Calculated properties

Calculations on rhombohedral MgY2B6 (R-3m) with MS2 (remark: doubtful: it includes the strain energy of another functional's geometry) yield an enthalpy of mixing ΔH_mix from the P6/mmm end members YB2 and MgB2 of 31.38 meV per atom.